First-principles data

Task: estimate the r2SCAN meta-GGA result for Pt5Ni4Co4 in I4/m, no. 87.
Answer: plasma frequency ωp 4.27 eV, Fermi velocity vF (rms) 3.80 ×10⁵ m/s, product of resistivity and mean free path 14.1 ×10⁻¹⁶ Ω m², minimum plasma frequency 4.24 eV, highest plasma frequency ωp in any direction 4.34 eV and product of bulk resistivity and mean free path (ρ0λ) along the optimal axis 12.3 ×10⁻¹⁶ Ω m²

Task: estimate the r2SCAN meta-GGA result for Heusler InCu2Y in Fm-3m, no. 225.
Answer: plasma frequency ωp 5.08 eV, Fermi velocity vF (rms) 7.25 ×10⁵ m/s and product of resistivity and mean free path 14.6 ×10⁻¹⁶ Ω m²

Q: What does r2SCAN meta-GGA give for Au2Ag3Mg3 in Pmmm, no. 47?
A: The plasma frequency ωp is 7.72 eV, the Fermi velocity vF (rms) is 12.1 ×10⁵ m/s, the product of resistivity and mean free path is 10.2 ×10⁻¹⁶ Ω m², the minimum plasma frequency is 7.60 eV, the highest plasma frequency ωp in any direction is 7.84 eV and the product of bulk resistivity and mean free path (ρ0λ) along the optimal axis is 9.94 ×10⁻¹⁶ Ω m².

Task: estimate the r2SCAN meta-GGA result for Zn3IrSc3Ge2 in P-62m, no. 189.
Answer: plasma frequency ωp 3.13 eV, Fermi velocity vF (rms) 3.65 ×10⁵ m/s, product of resistivity and mean free path 20.2 ×10⁻¹⁶ Ω m², minimum plasma frequency 3.10 eV, highest plasma frequency ωp in any direction 3.18 eV and product of bulk resistivity and mean free path (ρ0λ) along the optimal axis 19.8 ×10⁻¹⁶ Ω m²

Q: What does r2SCAN meta-GGA give for Ba2Au6ZnSi in Fm-3m?
A: The plasma frequency ωp is 4.69 eV, the Fermi velocity vF (rms) is 8.99 ×10⁵ m/s and the product of resistivity and mean free path is 21.0 ×10⁻¹⁶ Ω m².

Task: estimate the r2SCAN meta-GGA result for Ga3Co8Fe4Ge in R-3m, no. 166.
Answer: plasma frequency ωp 5.44 eV, Fermi velocity vF (rms) 7.12 ×10⁵ m/s, product of resistivity and mean free path 13.5 ×10⁻¹⁶ Ω m², minimum plasma frequency 5.21 eV, highest plasma frequency ωp in any direction 5.56 eV and product of bulk resistivity and mean free path (ρ0λ) along the optimal axis 12.7 ×10⁻¹⁶ Ω m²

Q: What does r2SCAN meta-GGA give for CoMoNb2 in P4/mmm, no. 123?
A: The plasma frequency ωp is 5.36 eV, the Fermi velocity vF (rms) is 5.41 ×10⁵ m/s, the product of resistivity and mean free path is 10.5 ×10⁻¹⁶ Ω m², the minimum plasma frequency is 5.17 eV, the highest plasma frequency ωp in any direction is 5.73 eV and the product of bulk resistivity and mean free path (ρ0λ) along the optimal axis is 9.09 ×10⁻¹⁶ Ω m².

Q: What does r2SCAN meta-GGA give for Co2Yb2SiC in Immm, no. 71?
A: The plasma frequency ωp is 1.73 eV, the Fermi velocity vF (rms) is 1.17 ×10⁵ m/s, the product of resistivity and mean free path is 26.1 ×10⁻¹⁶ Ω m², the minimum plasma frequency is 0.85 eV, the highest plasma frequency ωp in any direction is 2.27 eV and the product of bulk resistivity and mean free path (ρ0λ) along the optimal axis is 18.1 ×10⁻¹⁶ Ω m².

Q: What does r2SCAN meta-GGA give for Hf3P2 in Pnma?
A: The plasma frequency ωp is 2.42 eV, the Fermi velocity vF (rms) is 3.15 ×10⁵ m/s, the product of resistivity and mean free path is 29.4 ×10⁻¹⁶ Ω m², the minimum plasma frequency is 2.09 eV, the highest plasma frequency ωp in any direction is 2.79 eV and the product of bulk resistivity and mean free path (ρ0λ) along the optimal axis is 26.9 ×10⁻¹⁶ Ω m².

Q: What does r2SCAN meta-GGA give for Sc6CSb2 in Fm-3m?
A: The plasma frequency ωp is 2.40 eV, the Fermi velocity vF (rms) is 3.11 ×10⁵ m/s, the product of resistivity and mean free path is 28.5 ×10⁻¹⁶ Ω m² and the current spin polarisation P is -73 %.

Task: estimate the r2SCAN meta-GGA result for MgAuGa in Pnma.
Answer: plasma frequency ωp 5.79 eV, Fermi velocity vF (rms) 8.87 ×10⁵ m/s, product of resistivity and mean free path 13.9 ×10⁻¹⁶ Ω m², minimum plasma frequency 5.53 eV, highest plasma frequency ωp in any direction 6.05 eV and product of bulk resistivity and mean free path (ρ0λ) along the optimal axis 12.1 ×10⁻¹⁶ Ω m²

Q: What does r2SCAN meta-GGA give for MnGeO in Pmn21?
A: The plasma frequency ωp is 3.76 eV, the Fermi velocity vF (rms) is 6.39 ×10⁵ m/s, the product of resistivity and mean free path is 23.4 ×10⁻¹⁶ Ω m², the minimum plasma frequency is 0.39 eV, the highest plasma frequency ωp in any direction is 5.76 eV and the product of bulk resistivity and mean free path (ρ0λ) along the optimal axis is 10.6 ×10⁻¹⁶ Ω m².

Task: estimate the r2SCAN meta-GGA result for Zr3Ru2Au in P4/mmm.
Answer: plasma frequency ωp 4.36 eV, Fermi velocity vF (rms) 4.75 ×10⁵ m/s, product of resistivity and mean free path 13.3 ×10⁻¹⁶ Ω m², minimum plasma frequency 3.35 eV, highest plasma frequency ωp in any direction 4.78 eV and product of bulk resistivity and mean free path (ρ0λ) along the optimal axis 11.5 ×10⁻¹⁶ Ω m²

Task: estimate the r2SCAN meta-GGA result for AuPtPd6 in C2/m, no. 12.
Answer: plasma frequency ωp 4.72 eV, Fermi velocity vF (rms) 3.26 ×10⁵ m/s, product of resistivity and mean free path 9.57 ×10⁻¹⁶ Ω m², minimum plasma frequency 4.59 eV, highest plasma frequency ωp in any direction 4.85 eV and product of bulk resistivity and mean free path (ρ0λ) along the optimal axis 9.20 ×10⁻¹⁶ Ω m²

Q: What does r2SCAN meta-GGA give for Ga4Ir2RhBa in R-3m, no. 166?
A: The plasma frequency ωp is 3.86 eV, the Fermi velocity vF (rms) is 5.24 ×10⁵ m/s, the product of resistivity and mean free path is 18.9 ×10⁻¹⁶ Ω m², the minimum plasma frequency is 2.05 eV, the highest plasma frequency ωp in any direction is 4.50 eV and the product of bulk resistivity and mean free path (ρ0λ) along the optimal axis is 14.5 ×10⁻¹⁶ Ω m².

Q: What does r2SCAN meta-GGA give for FeMn2B2 in Cmmm, no. 65?
A: The plasma frequency ωp is 4.29 eV, the Fermi velocity vF (rms) is 3.86 ×10⁵ m/s, the product of resistivity and mean free path is 11.6 ×10⁻¹⁶ Ω m², the minimum plasma frequency is 3.99 eV, the highest plasma frequency ωp in any direction is 4.49 eV and the product of bulk resistivity and mean free path (ρ0λ) along the optimal axis is 10.7 ×10⁻¹⁶ Ω m².

Q: What does r2SCAN meta-GGA give for Sc4Ir3Al in P4/mmm?
A: The plasma frequency ωp is 3.46 eV, the Fermi velocity vF (rms) is 4.75 ×10⁵ m/s, the product of resistivity and mean free path is 22.1 ×10⁻¹⁶ Ω m², the minimum plasma frequency is 2.76 eV, the highest plasma frequency ωp in any direction is 3.76 eV and the product of bulk resistivity and mean free path (ρ0λ) along the optimal axis is 19.0 ×10⁻¹⁶ Ω m².

Task: estimate the r2SCAN meta-GGA result for AlCo2Y2 in Cmmm, no. 65.
Answer: plasma frequency ωp 2.97 eV, Fermi velocity vF (rms) 3.85 ×10⁵ m/s, product of resistivity and mean free path 22.7 ×10⁻¹⁶ Ω m², minimum plasma frequency 2.30 eV, highest plasma frequency ωp in any direction 3.78 eV and product of bulk resistivity and mean free path (ρ0λ) along the optimal axis 15.3 ×10⁻¹⁶ Ω m²

Task: estimate the r2SCAN meta-GGA result for Mg2Cu2Ga in Immm.
Answer: plasma frequency ωp 6.67 eV, Fermi velocity vF (rms) 9.82 ×10⁵ m/s, product of resistivity and mean free path 11.5 ×10⁻¹⁶ Ω m², minimum plasma frequency 5.04 eV, highest plasma frequency ωp in any direction 7.97 eV and product of bulk resistivity and mean free path (ρ0λ) along the optimal axis 8.66 ×10⁻¹⁶ Ω m²

Q: What does r2SCAN meta-GGA give for Y4SiN3 in P6_3/mmc, no. 194?
A: The plasma frequency ωp is 3.09 eV, the Fermi velocity vF (rms) is 6.65 ×10⁵ m/s, the product of resistivity and mean free path is 35.6 ×10⁻¹⁶ Ω m², the minimum plasma frequency is 1.33 eV, the highest plasma frequency ωp in any direction is 3.66 eV and the product of bulk resistivity and mean free path (ρ0λ) along the optimal axis is 25.7 ×10⁻¹⁶ Ω m².

Task: estimate the r2SCAN meta-GGA result for Au2BaGe2 in I4/mmm, no. 139.
Answer: plasma frequency ωp 5.27 eV, Fermi velocity vF (rms) 8.32 ×10⁵ m/s, product of resistivity and mean free path 15.0 ×10⁻¹⁶ Ω m², minimum plasma frequency 5.03 eV, highest plasma frequency ωp in any direction 5.73 eV and product of bulk resistivity and mean free path (ρ0λ) along the optimal axis 13.7 ×10⁻¹⁶ Ω m²

Task: estimate the r2SCAN meta-GGA result for CrBaN2 in Cmce, no. 64.
Answer: plasma frequency ωp 1.24 eV, Fermi velocity vF (rms) 2.34 ×10⁵ m/s, product of resistivity and mean free path 83.9 ×10⁻¹⁶ Ω m², minimum plasma frequency 0.28 eV, highest plasma frequency ωp in any direction 2.09 eV and product of bulk resistivity and mean free path (ρ0λ) along the optimal axis 30.7 ×10⁻¹⁶ Ω m²

Q: What does r2SCAN meta-GGA give for Pt9SrBa2 in R-3m, no. 166?
A: The plasma frequency ωp is 2.85 eV, the Fermi velocity vF (rms) is 3.27 ×10⁵ m/s, the product of resistivity and mean free path is 22.7 ×10⁻¹⁶ Ω m², the minimum plasma frequency is 2.27 eV, the highest plasma frequency ωp in any direction is 3.10 eV and the product of bulk resistivity and mean free path (ρ0λ) along the optimal axis is 20.4 ×10⁻¹⁶ Ω m².

Task: estimate the r2SCAN+rVV10 result for AuCu2Rb2Br6 in C2/m, no. 12.
Answer: plasma frequency ωp 1.54 eV, Fermi velocity vF (rms) 3.52 ×10⁵ m/s, product of resistivity and mean free path 77.3 ×10⁻¹⁶ Ω m², minimum plasma frequency 0.11 eV, highest plasma frequency ωp in any direction 2.34 eV and product of bulk resistivity and mean free path (ρ0λ) along the optimal axis 34.2 ×10⁻¹⁶ Ω m²

Task: estimate the r2SCAN meta-GGA result for In2Au4CuSr in R-3m, no. 166.
Answer: plasma frequency ωp 5.74 eV, Fermi velocity vF (rms) 8.82 ×10⁵ m/s, product of resistivity and mean free path 13.8 ×10⁻¹⁶ Ω m², minimum plasma frequency 3.01 eV, highest plasma frequency ωp in any direction 6.70 eV and product of bulk resistivity and mean free path (ρ0λ) along the optimal axis 10.5 ×10⁻¹⁶ Ω m²

Q: What does r2SCAN meta-GGA give for GaZn6Ag6 in P6/mmm, no. 191?
A: The plasma frequency ωp is 5.60 eV, the Fermi velocity vF (rms) is 8.74 ×10⁵ m/s, the product of resistivity and mean free path is 15.2 ×10⁻¹⁶ Ω m², the minimum plasma frequency is 5.46 eV, the highest plasma frequency ωp in any direction is 5.88 eV and the product of bulk resistivity and mean free path (ρ0λ) along the optimal axis is 15.1 ×10⁻¹⁶ Ω m².

Q: What does r2SCAN meta-GGA give for AgSc2La in P4mm, no. 99?
A: The plasma frequency ωp is 2.88 eV, the Fermi velocity vF (rms) is 3.42 ×10⁵ m/s, the product of resistivity and mean free path is 21.7 ×10⁻¹⁶ Ω m², the minimum plasma frequency is 1.70 eV, the highest plasma frequency ωp in any direction is 3.31 eV and the product of bulk resistivity and mean free path (ρ0λ) along the optimal axis is 16.6 ×10⁻¹⁶ Ω m².

Q: What does r2SCAN meta-GGA give for MnCu2Na2Te4 in C2/m, no. 12?
A: The plasma frequency ωp is 2.33 eV, the Fermi velocity vF (rms) is 3.41 ×10⁵ m/s, the product of resistivity and mean free path is 34.3 ×10⁻¹⁶ Ω m², the minimum plasma frequency is 1.57 eV, the highest plasma frequency ωp in any direction is 3.04 eV and the product of bulk resistivity and mean free path (ρ0λ) along the optimal axis is 23.0 ×10⁻¹⁶ Ω m².

Task: estimate the r2SCAN meta-GGA result for Ga6La12C in R-3, no. 148.
Answer: plasma frequency ωp 1.36 eV, Fermi velocity vF (rms) 1.89 ×10⁵ m/s, product of resistivity and mean free path 53.9 ×10⁻¹⁶ Ω m², minimum plasma frequency 1.33 eV, highest plasma frequency ωp in any direction 1.42 eV and product of bulk resistivity and mean free path (ρ0λ) along the optimal axis 51.6 ×10⁻¹⁶ Ω m²

Q: What does r2SCAN meta-GGA give for Cu3Au-type PtNi3?
A: The plasma frequency ωp is 6.74 eV, the Fermi velocity vF (rms) is 3.92 ×10⁵ m/s, the product of resistivity and mean free path is 5.79 ×10⁻¹⁶ Ω m² and the current spin polarisation P is 30 %.

Q: What does r2SCAN meta-GGA give for Ca3In4Ge2 in P-62m?
A: The plasma frequency ωp is 3.73 eV, the Fermi velocity vF (rms) is 6.04 ×10⁵ m/s, the product of resistivity and mean free path is 23.2 ×10⁻¹⁶ Ω m², the minimum plasma frequency is 3.63 eV, the highest plasma frequency ωp in any direction is 3.78 eV and the product of bulk resistivity and mean free path (ρ0λ) along the optimal axis is 22.9 ×10⁻¹⁶ Ω m².

Q: What does r2SCAN meta-GGA give for AlCuPd2Mg2Y3 in Amm2, no. 38?
A: The plasma frequency ωp is 3.63 eV, the Fermi velocity vF (rms) is 4.07 ×10⁵ m/s, the product of resistivity and mean free path is 16.5 ×10⁻¹⁶ Ω m², the minimum plasma frequency is 2.42 eV, the highest plasma frequency ωp in any direction is 5.13 eV and the product of bulk resistivity and mean free path (ρ0λ) along the optimal axis is 8.99 ×10⁻¹⁶ Ω m².